First-principles data

Task: estimate the DFT (r2SCAN) result for Ba₅Re₃O₁₅F in P6₃cm, #185.
Answer: energy above hull (E_hull) 0.0 meV atom⁻¹, cohesive energy of the solid 5.82 eV per atom, ρ_calc 6.21 g/cc and formation energy per atom including spin-orbit coupling -2.630 eV per atom

Task: estimate the r²SCAN+U result for NaPuBr₆ in R-3, #148.
Answer: energy above hull (E_hull) 103 meV atom⁻¹ and ρ_calc 4.57 g/cc